Simulation summary

Hf3Zr4P8 (space group No. 12)
functional: DFT-r2SCAN
hafnium 5d density of states at the Fermi energy per eV per hafnium atom: 0.49
zirconium 4d density of states at the Fermi energy per eV per zirconium atom: 0.64
phosphorus 3p density of states at the Fermi energy per eV per phosphorus atom: 0.12

ordered Sn0.25Ge0.25Si0.5 (space group No. 122)
functional: HSE06 with spin–orbit coupling
S (undoped, τ ∝ 1/DOS, 600 K): 111 μV K⁻¹
S (undoped, τ ∝ 1/DOS, 900 K): 124 μV K⁻¹

Ta2N(10-10) (P-31m)/Bi4Si3O12(100) (I-43d)
functional: r2SCAN+rVV10
shortest nearest-neighbour distance across the interface: 1.91 angstrom
interface dipole (ID): -0.60 eV

K2(BF4)F2 (space group Cm)
functional: DFT-r2SCAN
energy above hull (E_hull): 41 meV per atom
cohesive energy of the solid: 4.27 eV/atom
crystallographic density Dx: 2.57 g/cm³

Ba11In6O3 (space group I4/mcm)
functional: DFT-r2SCAN
G-modulus: 19.4 GPa
Young's modulus of elasticity: 48.7 GPa
ν: 0.25
crystallographic density Dx: 5.56 g/cm³
K: 32.9 GPa
elastic anisotropy index Aᵁ: 0.02

MnScInF6 (space group P312)
functional: r2SCAN+U
average self-force constant of Mn: 164 N/m
average self-force constant of Sc: 315 N/m
average self-force constant of In: 23 N/m
average self-force constant of F: 92 N/m

NaLa2TaO6 (space group P21/c)
functional: DFT-r2SCAN
remark: without LO-TO splitting
ω_max(Γ): 737 1/cm

La2PdGa (space group No. 123)
functional: DFT-r2SCAN
cell parameter a: 3.672 angstrom
length of lattice vector c: 7.652 angstrom
crystallographic density Dx: 7.305 g/cm³
mean nearest-neighbour (NN) spacing: 3.204 angstrom